Simulation summary

With HSE06, we obtain for CaFeVP4O14 (P1) a largest sphere-integrated Fe moment magnitude of 3.40 Bohr magnetons and a largest sphere-integrated V moment magnitude of 0.79 Bohr magnetons.

With r²SCAN, we obtain for MoW6V3 (P-1) a 3d-projected electron count per V site in the occupied bands of 3.9, a normalized first moment of the occupied V 3d projected density of states about E_F of -1.58 eV, a 5d-projected electron count per W site in the occupied bands of 5.0, a normalized first moment of the occupied W 5d projected density of states about E_F of -2.68 eV, a 4d-projected electron count per Mo site in the occupied bands of 5.2 and a normalized first moment of the occupied Mo 4d projected density of states about E_F of -2.78 eV.

Calculations on CoGe(001) (C2/m) on Pb2ZrTiO6(110) (I4mm) [perovskite (100)] with r2SCAN+rVV10 yield a smallest cross-interface atomic separation of 1.84 Å.

With r²SCAN, we obtain for HfCo6Ga5 (Cmmm) a worst-axis resistivity scaling figure of merit ρ_0 × λ of 48.8 ×10⁻¹⁶ Ω m².

Calculations on a random alloy of Ni2.25Cu0.75Pt (Pm-3m) with r²SCAN yield an E_mix of 23.6 meV/atom, a regular-solution coefficient of the mixing energy of 0.168 eV per shared site, a net magnetic spin moment μ_spin of 0.53 Bohr magnetons per atom, a D_calc of 12.9 g/cm³ and a relative volume of mixing ΔV_mix/V_Vegard of 0.2 %.

Calculations on BiMg (C2/m) with r2SCAN+rVV10 yield a worst-axis resistivity scaling figure of merit ρ_0 × λ of 98.4 ×10⁻¹⁶ Ω m².

With vdW-DF3-opt2, we obtain for PtAlF6 (C2/m) an enthalpy of formation of -2.3 eV atom⁻¹.

Calculations on BiIrSb (P2_1/c) with r²SCAN yield an enthalpy of formation of -0.3 eV atom⁻¹.

With r²SCAN, we obtain for MnBaKH6 (F-43m) an atomisation energy per atom of 2.58 eV atom⁻¹ and a D_calc of 3.13 g/cm³.

Calculations on Co3V2Si (P6_3/mmc) with r²SCAN yield a logarithmic volume derivative of the magnetic moment of 4.21 and a bulk modulus under hydrostatic loading of 179 GPa.

Calculations on Al4PdFe3 (P2/m) with r²SCAN yield a Fe 3d partial density of states at the Fermi level per eV per Fe atom of 0.62, a Pd 4d partial density of states at the Fermi level per eV per Pd atom of 0.11 and an Al 3p partial density of states at the Fermi level per eV per Al atom of 0.15.

Calculations on the (11-20) surface of HgZnO2 (R-3m) (6.4 Å film) with r2SCAN+D4 yield an E_vac − E_VBM of 5.9 eV.

Calculations on AlPdYb (Pnma) with r²SCAN yield an elastic tensor component C11 of 122 GPa, an elastic tensor component C12 of 73.1 GPa, an elastic tensor component C13 of 59.0 GPa, an elastic tensor component C22 of 123 GPa, an elastic tensor component C23 of 80.6 GPa and an elastic tensor component C33 of 125 GPa.

With r2SCAN shifted to the HSE06 gap, we obtain for InBa2TlO5 (Ima2) a n(0) of 2.13, an ion-clamped dielectric constant of 4.53, a 589 nm refractive index of 2.33, a double refraction at long wavelengths of 0.226, a birefringence value (Δn) at λ = 589 nm of 0.297 and an energy at which direct absorption first reaches 1 per micrometre of 2.29 eV.

Calculations on Al on Mg's site in Cu2MgSiSeS3 (Cm) with HSE06 yield an ε(+/0) − E_v of 2.21 eV, a donor ionization energy (+/0) of 0.47 eV, an acceptor ionization energy (0/-) of 2.44 eV and an E_c − ε(0/-) of 0.25 eV.

Calculations on Al2Nb (Cmmm) with PBEsol+DMFT yield a largest persistent d-electron local moment in the paramagnet of 0.103 Bohr magnetons, a maximum equal-time d-shell moment of 1.720 Bohr magnetons and a mass enhancement m*/m of 1.095.

Calculations on the Zn2CdTe3(100) surface (Imm2) with r²SCAN yield an E_surf of 0.3 J m-2.

Calculations on the Al0.75Ga0.25As0.5625Sb0.4375–Al0.0625Ga0.9375As0.4375Sb0.5625 heterointerface, strained to InP (001) with HSE06 + spin-orbit coupling yield a band offset CBM(Al0.0625Ga0.9375As0.4375Sb0.5625) − CBM(Al0.75Ga0.25As0.5625Sb0.4375) of -0.345 eV, a band offset VBM(Al0.75Ga0.25As0.5625Sb0.4375) − VBM(Al0.0625Ga0.9375As0.4375Sb0.5625) of -0.421 eV, a calculated energy gap of Al0.75Ga0.25As0.5625Sb0.4375 of 1.544 eV and a calculated energy gap of Al0.0625Ga0.9375As0.4375Sb0.5625 of 0.777 eV.

Calculations on Ga4Sb3As (I-42m) with r²SCAN yield a net magnetic moment μ of 0.0 Bohr magnetons per atom.

Calculations on elpasolite-type GaNaK2F6 with r²SCAN yield a principal EFG component V_zz at the K site of 0.00 ×10²¹ V/m², a principal EFG component V_zz at the Na site of 0.00 ×10²¹ V/m², a principal EFG component V_zz at the Ga site of 0.00 ×10²¹ V/m², a principal EFG component V_zz at the F site of 7.94 ×10²¹ V/m² and a η of the EFG at F of 0.00.

With r2SCAN+U, we obtain for K6Na2MnW6O24·12H2O (R-3m) a Na quadrupolar coupling constant C_Q (absolute value) of 0.539 MHz, a highest ν_NQR(Na) of 0.270 MHz, a principal EFG component V_zz at the Mn site of 2.06 ×10²¹ V/m², a η of the EFG at Mn of 0.00, a Mn quadrupolar coupling constant C_Q (absolute value) of 16.4 MHz and a highest ν_NQR(Mn) of 4.93 MHz.

Calculations on Y4N2S3 (C2/m) with r²SCAN yield an elastic tensor component C11 of 145 GPa, an elastic tensor component C12 of 59.7 GPa, an elastic tensor component C13 of 50.5 GPa, an elastic tensor component C22 of 176 GPa, an elastic tensor component C23 of 45.4 GPa and an elastic tensor component C33 of 142 GPa.

With r²SCAN, we obtain for a neutral Mn vacancy in Heusler Ru2MnGa (Fm-3m) (Mn-rich) a formation energy before geometry optimization of 3.61 eV and a total magnetic moment change ΔM of 1.1 Bohr magnetons.

Calculations on Pt4Ni3Nb (I4/mmm) with r²SCAN yield a principal EFG component V_zz at the Nb site of -4.29 ×10²¹ V/m², a η of the EFG at Nb of 0.07, a Nb quadrupolar coupling constant C_Q (absolute value) of 33.2 MHz and a highest ν_NQR(Nb) of 5.53 MHz.

With HSE06, we obtain for a random alloy of Hg0.633Ti0.367Se (P1) (remark: The cell didn't keep the structure that is given, since its atoms moved up to 3.6 Å from their sites and it was strained by 6%, so its values are those of a distorted form) a calculated band gap E_g of 0.7 eV.

With r²SCAN, we obtain for Pt2Mo (Cmcm) an Im ε_inter at ħω = 0.5 eV of 51, an Im ε_inter at ħω = 0.75 eV of 45, an Im ε_inter at ħω = 1 eV of 41, an Im ε_inter at ħω = 1.25 eV of 40, an Im ε_inter at ħω = 1.5 eV of 38 and an Im ε_inter at ħω = 2 eV of 34.

Calculations on alpha-strontium cyanamide with r²SCAN yield a principal EFG component V_zz at the Sr site of -2.99 ×10²¹ V/m², a η of the EFG at Sr of 0.99, a Sr quadrupolar coupling constant C_Q (absolute value) of 22.0 MHz, a highest ν_NQR(Sr) of 3.36 MHz, a principal EFG component V_zz at the C site of -4.14 ×10²¹ V/m² and a η of the EFG at C of 0.00.

Calculations on Au2Ta (I4/mmm) with r²SCAN yield a D_calc of 18.41 g/cm³, a mean nearest-neighbour distance of 2.824 Å, an a of 3.414 Å, a cell parameter along the c axis of 8.899 Å and an avg. NN distance at the Ta site (10 neighbors) of 2.864 Å.

Calculations on NpSrTl2Br8 (P2/m) with r2SCAN+rVV10 yield a closest Np–Br contact distance of 2.71 Å, a closest Sr–Br contact distance of 2.98 Å and a closest Tl–Br contact distance of 3.09 Å.

Calculations on Zn3Sn2O7 (Cmc21) with r²SCAN yield a net magnetic moment μ of 0.0 Bohr magnetons per atom.

With r2SCAN with HSE06 band edges, we obtain for As vacancy in zircon-type YAsO4 (I41/amd) (remark: further charges may be stable) an unpaired electron count at charge -4 of 1 and an unpaired electron count at charge -5 of 0.00.

Calculations on electrons in Bi3O4F (P2/c) with r2SCAN + spin-orbit coupling yield a peak τ-scaled power factor σS²/τ at 300 K of 6.2 ×10¹⁰ W/(m K² s), a peak τ-scaled power factor σS²/τ at 600 K of 15 ×10¹⁰ W/(m K² s) and a peak τ-scaled power factor σS²/τ at 900 K of 23 ×10¹⁰ W/(m K² s).